Simulation summary

| Crystal | Symmetry | System | Theory | Remark | Result |
|---|---|---|---|---|---|
| promethium(III) oxide (Pm2O3) | Ia-3 | T = 600 K | r2SCAN | - | lattice thermal conductivity 5.1 W/(m·K); κ_lat without phonon-isotope scattering 5.1 W/(m·K); polycrystalline lattice thermal conductivity (100 nm grain size) 3.3 W/(m·K); lattice heat diffusivity 2.2 mm²/s; isochoric heat capacity Cv 2.35 MJ/(m³ K); mode-heat-capacity-weighted average anharmonic linewidth as a percentage of frequency 3.6 |
| Rh4CoHf5 | P4/mmm | - | r2SCAN | - | cell volume per atom 17 Å^3/atom |
| WNiSi | Pnma | - | r2SCAN | - | ħω_p (intraband, unscreened) 2.11 eV; smallest principal Drude plasma energy ħω_p 1.69 eV; position of the lowest plasmon resonance 23.20 eV; absorptance averaged over the solar spectrum in the opaque limit 46 %; T_lum (film thickness 10 nm) 22 %; hyperbolic bandwidth 0.00 eV |
| Tl2YAcS4 | P2/m | - | r2SCAN+rVV10 | - | hull distance 50 meV/atom; cohesive energy E_c 4.85 eV per atom; mass per unit volume 6.25 g cm⁻³; SOC-corrected formation energy -1.663 eV per atom |
| Co2Fe0.25Ta0.75Ga | Fm-3m | disordered solid solution | r2SCAN | - | average sphere-integrated spin moment magnitude per Co atom 1.16 μB; average sphere-integrated spin moment magnitude per Ta atom 0.11 μB; average sphere-integrated spin moment magnitude per Fe atom 3.09 μB |
| Pb/CdSe(10-10) interface | - | - | r2SCAN | - | interface energy per unit area 0.17 J m⁻² |
| SrYCuSe2S | Cmcm | at 300 K | r2SCAN | - | median phonon MFP for thermal transport 18 nm; median v_g of heat-carrying phonons 2.1 km s⁻¹; median τ_ph (heat carriers) 9.2 ps |
| melt-quenched amorphous Co80Si9B11 | - | - | r2SCAN | a learned potential made the glass; some cells are partly ordered | harmonic specific heat at 100 K 0.232 J g⁻¹ K⁻¹; harmonic specific heat at 150 K 0.325 J g⁻¹ K⁻¹; harmonic specific heat at 200 K 0.379 J g⁻¹ K⁻¹; harmonic specific heat at 250 K 0.411 J g⁻¹ K⁻¹; harmonic specific heat at 300 K 0.432 J g⁻¹ K⁻¹; harmonic specific heat at 400 K 0.456 J g⁻¹ K⁻¹ |